First-principles data

At the AM05 level, orthorhombic CsRbAu2O4 (Amm2) shows a unit-cell volume (16 atoms) of 384.5 Å³ and a volume per atom of 24.03 Å³. At the PET-MAD-S 1.6 (machine-learned potential) level, Ba2SbNbSe6 (P-3m1) shows a unit-cell volume of 297.1 Å³, a number of formula units Z of 1 and a volume per atom of 29.71 Å³. At the DFT-r2SCAN level, CaCu5-type lanthanum pentanickel shows a unit-cell volume of 83.76 Å³ and a number of formula units Z of 1. At the AM05 level, trigonal CaMg2AsBi (P3m1) shows a unit-cell volume of 133.0 Å³ and a number of formula units Z of 1. According to WC, RuAuZn2 (Fm-3m) has a unit-cell volume (16 atoms) of 224.3 Å³. At the DFT-PBE level, TiVCSe (P-3m1) shows a unit-cell volume (Z = 2) of 103.4 Å³. According to DFT-PBEsol, orthorhombic FeAlSi2 (Cmcm) has a unit-cell volume (16 atoms) of 206.7 Å³. According to AM05, B2 RuTa (Pm-3m) has a unit-cell volume (Z = 1) of 30.91 Å³.